First-principles data

| Compound | Symmetry | Case | Method | Remark | Result |
|---|---|---|---|---|---|
| Bi in place of Si at the interface of C49-TiSi2(131) on Si(111) | - | 1.3×10¹⁴ per cm² | hybrid DFT (HSE06) | an idealized interface; the same calculation in r2SCAN failed its lab check | electron barrier 0.69 eV; hole barrier 0.46 eV |
| (001)-oriented PtTmSi surface | Pnma | terminated by PtSi over Tm | DFT (r2SCAN) | - | surface energy 1.9 J/m² |
| FeZr3Sc3Sb2 | P-62m | - | DFT (r2SCAN) | - | mean Bader basin volume (Sc) 13.2 Å³; mean Bader basin volume (Zr) 20.2 Å³; mean Bader basin volume (Fe) 27.2 Å³; mean Bader basin volume (Sb) 36.2 Å³ |
| ordered Hf0.5Ti0.5S3 | Pm | - | r2SCAN+rVV10 | without LO-TO splitting | highest zone-center phonon frequency 573 cm⁻¹ |
| Nb5Ge | Cmmm | - | DFT (r2SCAN) | - | elastic constant (C11) 237 GPa; elastic constant (C12) 147 GPa; elastic constant (C13) 144 GPa; elastic constant (C22) 251 GPa; elastic constant (C23) 143 GPa; elastic constant (C33) 239 GPa |
| SnZn12Mg16 | Cm | - | DFT (r2SCAN) | - | mean Bader charge (Mg) 1.41 e; mean Bader charge (Zn) -1.72 e; mean Bader charge (Sn) -1.91 e |
| Ga3Zn4Ba2Ge | P-4m2 | - | DFT (r2SCAN) | - | interband ε2 (3 eV) 15; interband ε2 (5 eV) 5.7 |
| Ag3As11 | Cm | - | r2SCAN+rVV10 | - | elastic constant (C11) 121 GPa; elastic constant (C12) 21.8 GPa; elastic constant (C13) 32.7 GPa; elastic constant (C22) 62.5 GPa; elastic constant (C23) 34.9 GPa; elastic constant (C33) 65.8 GPa |
| In2S3 | Imm2 | negative charge carriers (e⁻) | r2SCAN with spin–orbit coupling | - | highest power factor over relaxation time (300 K) 1.9 ×10¹⁰ W/(m K² s); highest power factor over relaxation time (600 K) 5.0 ×10¹⁰ W/(m K² s); highest power factor over relaxation time (900 K) 9.0 ×10¹⁰ W/(m K² s) |
| MnZnO2 | R-3m | - | r2SCAN+U | - | net magnetic moment 0.0 μB per atom |
| C2H2Cl4 | P21/c | - | hybrid DFT (HSE06) | doubtful: it includes the strain energy of another functional's geometry | formation energy -0.3 eV per atom |
| Al3Zn4MgBa2 | P-4m2 | - | DFT (r2SCAN) | - | log moment slope with log volume -0.64; hydrostatic bulk modulus 48.0 GPa |